Calculations on CoPd3Au [Cm] with r2SCAN meta-GGA yield a convex hull distance ΔE_hull of 41 meV per atom, a cohesive energy per atom of 4.11 eV atom⁻¹, a Fermi-level density of states of 0.58 per eV per atom, a bare electronic specific heat coefficient γ of 6.80 mJ/(mol K²), a density of 12.83 g/cm3 and a formation enthalpy with spin-orbit coupling of -0.025 eV atom⁻¹.